| Compound | Symmetry | System | Theory | Result |
|---|---|---|---|---|
| NaH3O2 | Pbca | sheet, 1 layer | HSE06+D3 | thickness d from the bottommost to the topmost atom 5.080 Å; unit-cell parameter a 5.851 Å; cell parameter along the b axis 6.179 Å |
| CuMnSbS4 | Imma | at 300 K | r²SCAN | cubic anharmonicity of the forces at classical thermal amplitudes as a percentage of the harmonic term 21; four-phonon scattering as a percentage of all scattering of heat-carrying phonons 6; percent of lattice heat conduction due to interband phonon tunneling 6 |
| Y6PtO12 | R-3 | - | r²SCAN | per-axis rms displacement of Y atoms from equilibrium at 0 K 0.035 Å; per-axis rms displacement of Pt atoms from equilibrium at 0 K 0.025 Å; per-axis rms displacement of O atoms from equilibrium at 0 K 0.056 Å |
| Si3GeSn2 | I-4m2 | +2% biaxial strain in the (001) plane | PBEsol+SOC | strain energy 6.545 meV atom⁻¹; average in-plane stress (tensile positive) 2.019 GPa |